Computed values

formula & symmetry & method & remark & formation energy [eV per atom] \\
\hline
Mg4Hg2SeTe5 & P3m1 & BEEF-vdW & - & -0.65 \\
Ba-Pt-Zn compound BaPtZn & P63/mmc & optB88-vdW & doubtful: it includes the strain energy of another functional's geometry & -0.79 \\